Formula; Symmetry; Case; Method; Remark; Result
LaPd6Si6; Ibam; -; r2SCAN; -; "L* (CIELAB colour) 76; CIELAB red-green coordinate a* -1; CIELAB b* 2; C* 2"
CsRbLa2O4; P-6m2; -; SevenNet-l3i5 (machine-learned potential); -; lowest q = 0 optical phonon frequency ν_opt (minus sign if imaginary) 31.04 cm-1
Sc6NbAl3; P21/m; -; r2SCAN; -; "⟨V_Bader⟩(Sc) 13.9 Å³; ⟨V_Bader⟩(Nb) 33.0 Å³; ⟨V_Bader⟩(Al) 30.2 Å³"
Be (0001) on top of Y2C3 (100); -; -; r2SCAN+rVV10; -; "work of separation per unit area 1.99 J/m2; closest atomic contact across the interface 1.88 Å; contact potential Vc 2.46 eV"
NbVCAs; P-3m1; -; r2SCAN; -; "L* (CIELAB colour) 77; CIELAB red-green coordinate a* 1; CIELAB b* 7; C* 7"
LaCuOSe; P4/nmm; -; r2SCAN; -; bulk modulus K 83 GPa
Zn3Mn6O16; P21; -; r2SCAN+U; -; "minimum manganese–oxygen bond distance d_min 1.74 Å; minimum zinc–oxygen bond distance d_min 1.91 Å"
Na14Mg2Te9; P-3; point defect Mg_i; r2SCAN+rVV10 with HSE06 band edges; further charges may be stable; "transition level ε(+1/+2) measured from the VBM 2.20 eV; transition level ε(+1/+2) measured down from the CBM 0.83 eV; transition level ε(0/+1) measured from the VBM 2.33 eV; transition level ε(0/+1) measured down from the CBM 0.70 eV"
R-3c Ga2O3(01-12) on Cmcm Ta3N5(110); -; -; r2SCAN+rVV10; -; "work of separation per unit area 1.75 J/m2; closest atomic contact across the interface 1.87 Å; interface dipole potential step ΔV -0.276 eV"
SrY2Se4; Fd-3m; -; r2SCAN; -; "lowest q = 0 optical phonon frequency ν_opt (minus sign if imaginary) 50.15 cm-1; relative permittivity εr (electronic contribution, averaged over directions) 4.986; static refractive index n(0) averaged over directions 2.233; double refraction (ne − no) 0.000"
CaSn2F6; P-1; electrons in the conduction band; r2SCAN + spin-orbit coupling; -; "maximum PF/τ at 300 K 8.6 ×10¹⁰ W/(m K² s); maximum PF/τ at 600 K 22 ×10¹⁰ W/(m K² s); maximum PF/τ at 900 K 33 ×10¹⁰ W/(m K² s)"
Cs4KLiGa2F12; R-3m; -; r2SCAN with independent particles and HSE06's gap, where absorption reaches 1 per μm; 0.31 eV above the gap; absorption onset (α = 1 μm⁻¹) 9.00 eV
LiRhF4; Cmmm; +1.2% uniaxial strain along [010]; Hartree-Fock+SOC; without LO-TO splitting; highest Γ-point phonon frequency 609 cm-1
YPt6B2; P6/mmm; -; r2SCAN; -; bulk modulus K 195 GPa
Mg (0001) on top of Hf3AlN (001); -; -; r2SCAN+rVV10; -; "work of separation per unit area 2.31 J/m2; closest atomic contact across the interface 2.84 Å; contact potential Vc -0.101 eV"
Ca2Pt4GeSi3; P-4m2; -; r2SCAN; -; "main component Vzz of the EFG tensor at Ca 1.22 ×10²¹ V/m²; calcium electric field gradient (EFG) asymmetry parameter 0.15; magnitude of the Ca quadrupole coupling constant 1.20 MHz; maximum calcium nuclear quadrupole resonance (NQR) frequency 0.257 MHz; main component Vzz of the EFG tensor at Ge -7.79 ×10²¹ V/m²; germanium electric field gradient (EFG) asymmetry parameter 0.00"
CrNi5; P4/mmm; -; MEAM (force field); -; cell volume per atom 11 A^3/atom
YCoSi2; Cmcm; (010) surface, ending in Si over Y; r2SCAN; -; change in distance of the outermost Si atoms from the slab midplane on relaxation -0.11 Å
Na3Ta2NbN6; C2/m; -; r2SCAN shifted to the HSE06 gap; -; "refractive index extrapolated to infinite wavelength 2.79; high-frequency dielectric constant ε∞ 7.80; index of refraction n for 589 nm light 3.13; birefringence in the long-wavelength limit 0.652; double refraction for 589 nm light 0.901; energy at which direct absorption first reaches 1 per micrometre 2.59 eV"
C12H18CuN4O4; P21; -; r2SCAN+rVV10 shifted to the HSE06 gap; -; "refractive index extrapolated to infinite wavelength 1.71; high-frequency dielectric constant ε∞ 2.94; index of refraction n for 589 nm light 1.75; birefringence in the long-wavelength limit 0.094; double refraction for 589 nm light 0.107; Abbe coefficient 29"
Y2RhSi; Amm2; -; r2SCAN; -; cell volume per atom 22 A^3/atom
Ag6GaSb; P4/mmm; -; r2SCAN; -; "small-sphere absorption in water over the 400–700 nm range 19 μm²/μm³; small-sphere absorption in water over the 700–1350 nm range 3.0 μm²/μm³"
CuPdS2; Pmna; neutral point defect V_S, S-rich; r2SCAN; -; E_f 2.3 eV
LiInGe; F-43m; temperature: 300; Boltzmann equation in PET-MAD, on a structure that the potential relaxed and DFT didn't; -; "relative weight of the Wigner coherence term in κ_lat at 300 K (BTE with an ML interatomic potential) 0.70 %; τ_4ph⁻¹/τ_tot⁻¹ for heat-carrying phonons at T = 300 K (machine-learned potential, Boltzmann equation) 9.4 %; phonon MFP at 50% of cumulative κL at 300 K from the Boltzmann transport equation with an MLIP 78.3 nm; BTE-calculated a-axis lattice thermal conductivity κL at T = 300 K using a machine learning potential (MLP) 8.50 W/(m·K); BTE-calculated LTC along the b axis at 300 K using a machine-learning force field (MLFF) 8.50 W/(m·K); c-axis κ_lat at 300 K from Boltzmann transport with a machine-learned force field 8.50 W/(m·K)"
CsFeF6; R-3m; -; B1WC; -; cell volume per atom 18 A^3/atom
Cu2MgGeSe4; I-42m; -; r2SCAN; -; "rms vibrational amplitude of copper in the c direction at 298 K 0.140 Å; √⟨u_⊥c²⟩ of Cu at 298 K 0.134 Å; rms vibrational amplitude of magnesium in the c direction at 298 K 0.134 Å; √⟨u_⊥c²⟩ of Mg at 298 K 0.118 Å; rms vibrational amplitude of germanium in the c direction at 298 K 0.094 Å; √⟨u_⊥c²⟩ of Ge at 298 K 0.097 Å"
Zn(N3)2; C2; holes; r2SCAN + spin-orbit coupling; -; "Seebeck coefficient S at T = 600 K and doping concentration 1e+18 cm⁻³ 724 uV/K; Seebeck coefficient S at T = 600 K and doping concentration 1e+19 cm⁻³ 526 uV/K; Seebeck coefficient S at T = 600 K and doping concentration 1e+20 cm⁻³ 332 uV/K; Seebeck coefficient S at T = 600 K and doping concentration 1e+21 cm⁻³ 162 uV/K"
CaZn5Ga2; Immm; -; r2SCAN; -; density of states at the Fermi level 0.22 per eV per atom
Ni11Ir; P-3m1; u: 3.0, double counting: fixed, bands: r2scan, kelvin: 600; r2SCAN+DMFT at 600 K with U = 3 eV and a fixed double counting; -; DMFT magnetic-ion character of the band-edge states (lesser of the two edge values, 0 if there is no gap or a broad band defines it) 0.00 %
Li3As; P63/mmc; electrons in the conduction band; HSE06 + spin-orbit coupling; -; "Seebeck coefficient S at T = 900 K and doping concentration 1e+18 cm⁻³ -536 uV/K; Seebeck coefficient S at T = 900 K and doping concentration 1e+19 cm⁻³ -342 uV/K; Seebeck coefficient S at T = 900 K and doping concentration 1e+20 cm⁻³ -159 uV/K"
(101)-oriented LaCuTe2 surface; Pnma; -; r2SCAN+rVV10; -; surface formation energy 0.4 J/m2
GaAl3As3Sb; P3m1; -; SevenNet-0+D3(BJ) (machine-learned potential); without LO-TO splitting; highest Γ-point phonon frequency 349 cm-1